Calculated properties

According to r²SCAN, the 99Ru Mössbauer parameters of HfRu2RhB in P4/mmm has an isomer shift against Ru metal (Ru) of -0.24 mm/s, a quadrupole coupling (Ru) of 0.48 mm/s, a field gradient Vzz (Ru) of 6.26 ×10²¹ V/m² and a field gradient's asymmetry (Ru) of 0.99.
At the r²SCAN level, the 99Ru Mössbauer parameters of double perovskite Sr2DyRuO6 shows an isomer shift against Ru metal (Ru) of 0.08 mm/s, a quadrupole coupling (Ru) of 0.04 mm/s, a field gradient Vzz (Ru) of 0.51 ×10²¹ V/m² and a field gradient's asymmetry (Ru) of 0.89.
At the r²SCAN level, the 99Ru Mössbauer parameters of SrLa2Ru in R-3m shows an isomer shift against Ru metal (Ru) of 0.39 mm/s, a quadrupole coupling (Ru) of -0.20 mm/s, a field gradient Vzz (Ru) of -2.58 ×10²¹ V/m² and a field gradient's asymmetry (Ru) of 0.00.
According to r²SCAN, the 99Ru Mössbauer parameters of Ba3Ru4Ga4 in I-43m has an isomer shift against Ru metal (Ru) of -0.28 mm/s, a quadrupole coupling (Ru) of -0.60 mm/s, a field gradient Vzz (Ru) of -7.77 ×10²¹ V/m² and a field gradient's asymmetry (Ru) of 0.00.